Simulation summary

rev-vdW-DF2 predicts that Mn2CrSe6 (C2/m, #12) has a total spin moment of 8.04 μB per formula unit.